Computed values

We ran DFT-LDA on InScZnO4 in R3m and found that its volume of the conventional unit cell (hexagonal axes, Z = 3) is 257.7 Å³.
We ran DFT (PBEsol) on LaRuAl3 in Pm-3m and found that its cell volume V is 102.8 Å³ and its number of formula units Z is 1.
When Na4Fe2RuOsO12 in P-1 is calculated with r²SCAN+U, the unit cell volume (Z = 1) is 216.2 Å³.
When NiRhAl2 in R3m is calculated with HSE06 hybrid DFT, the volume of the conventional unit cell (hexagonal axes, Z = 3) is 163.5 Å³.
When Ca3V2O8 in C2/m is calculated with r²SCAN+D3(BJ), the cell volume is 329.9 Å³, the number of formula units Z is 2 and the volume per atom is 12.69 Å³.
When Ti$_2$Cd$_3$ in No. 43 is calculated with DFT (PBEsol), the volume of the unit cell is 748.3 Å³, the number of formula units Z is 8 and the volume per atom is 18.71 Å³.
When Cu$_3$TaS$_3$Te in No. 160 is calculated with HSE06 hybrid DFT, the unit-cell volume (hexagonal axes, 24 atoms) is 548.3 Å³.
We ran DFT (PBEsol) on MgZrN2 in R-3m and found that its volume of the unit cell (hexagonal axes, Z = 3) is 135.8 Å³.